compound & symmetry & system & theory & result \\
\hline
PdNi3In6 & P3m1 & neutral In vacancy (site 4 of 6), 30-atom cell & HSE06 & DOS within ~0.4 eV of EF 0.301 states/eV per atom \\
orthorhombic TiMo3S8 & Pmm2 & neutral O(i), 24-atom host supercell & GFN1-xTB (tight binding) & DOS within ~0.4 eV of EF 0.343 states/eV per atom \\
orthorhombic Hf3Ru2NiGa2Al & Amm2 & - & PBEsol & DOS within ~0.4 eV of EF 0.557 states/eV per atom \\
tetragonal Ba2TiMoO6 & I4/mmm & Cl(O), 1 of 18 replaced & r²SCAN & DOS within ~0.4 eV of EF 0.395 states/eV per atom \\
rhombohedral Y8Si3Te3Se & R-3m & neutral v(Si), 30-atom host supercell & HSE06 & DOS within ~0.4 eV of EF 0.385 states/eV per atom \\
orthorhombic Ta4ZrNbW2Co4 & Amm2 & - & HSE06 & DOS within ~0.4 eV of EF 0.637 states/eV per atom \\
tetragonal Y2Ir4GaGe3 & P-4m2 & neutral Ga(Ir) (site 2 of 3), 30-atom host supercell & PBEsol & DOS within ~0.4 eV of EF 0.536 states/eV per atom \\
orthorhombic PdCdAu2 & F222 & - & TM & DOS within ~0.4 eV of EF 0.268 states/eV per atom; formation energy referenced to the I4/mmm phases of PdAu3 and PdCd3 -112.4 meV atom⁻¹ \\
BaMo2O4 & Cmcm & - & HSE06 & DOS within ~0.4 eV of EF 0.181 states/eV per atom \\
Nb5Te4 & I4/m & Sb substituting for Nb (7-fold site), 1 in 15 & PBEsol & DOS within ~0.4 eV of EF 0.634 states/eV per atom \\
orthorhombic BaSrMg4Cu4 & Cmmm & - & PBEsol & DOS within ~0.4 eV of EF 0.557 states/eV per atom; G_VRH 17.19 GPa; Young's modulus E in the Hill approximation 45.61 GPa; maximum zone-centre phonon frequency ω_max of the modelled cell 259.1 cm⁻¹; formation energy referenced to the I4/mmm phases of BaMg2Cu2 and SrMg2Cu2 2.310 meV atom⁻¹; Hill-averaged Poisson ratio 0.327 \\
Ni6CuGe & P-6m2 & neutral Ni vacancy (site 2 of 2), 24-atom cell & LDA & DOS within ~0.4 eV of EF 1.342 states/eV per atom; degree of spin polarisation around EF -19.89 %; maximum local spin moment 0.250 Bohr magnetons \\